crystal	space group	experiment	method	remark	Pugh's ratio B/G	speed of longitudinal sound waves [km/s]	transverse sound velocity [km/s]	mean sound velocity v_m [km/s]	Debye temperature T_D [K]	amorphous limit of the lattice thermal conductivity [W m⁻¹ K⁻¹]
Sc₂WMn₃	C2/m, No. 12	-	DFT-r2SCAN	metallic, and in good metals electrons carry most of the heat	1.57	4.51	2.65	2.93	341	0.83
CoPt4	I4/mmm	-	DFT-r2SCAN	metallic, and in good metals electrons carry most of the heat	3.07	4.36	2.08	2.33	285	0.79
gallium(II) sulfide	P-6m2, No. 187	GaS (hexagonal, P63/mmc): Debye temperature = 215 K	r2SCAN+rVV10	-	1.58	4.11	2.41	2.67	286	0.64
CaCuSn₄	Cmcm, No. 63	-	DFT-r2SCAN	metallic, and in good metals electrons carry most of the heat	3.13	3.47	1.64	1.85	188	0.44
BaMgCuGe2	I-4m2	-	DFT-r2SCAN	metallic, and in good metals electrons carry most of the heat	1.44	4.51	2.71	3.00	318	0.70
Sr₃HoRhO₆	R-3c, No. 167	-	DFT-r2SCAN	-	1.80	5.57	3.15	3.50	431	1.1
La₂Mg₄RhPd	Amm2, No. 38	-	DFT-r2SCAN	metallic, and in good metals electrons carry most of the heat	2.36	4.07	2.12	2.37	246	0.56
V4AlC2As	P-6m2	-	DFT-r2SCAN	metallic, and in good metals electrons carry most of the heat	1.43	8.05	4.84	5.35	699	1.9
Sr₃VSi₂O₈	P-3m1, No. 164	-	r2SCAN+U	-	1.68	6.58	3.79	4.21	533	1.4
Mn₄Ni₅Zn	P4/mmm, No. 123	-	DFT-r2SCAN	metallic, and in good metals electrons carry most of the heat	2.05	5.71	3.10	3.46	447	1.2
YSc2Al	Immm	-	DFT-r2SCAN	metallic, and in good metals electrons carry most of the heat	1.46	5.75	3.44	3.81	391	0.84
AgRhF₆	P2₁/c, No. 14	-	DFT-r2SCAN	-	2.27	3.00	1.58	1.77	219	0.59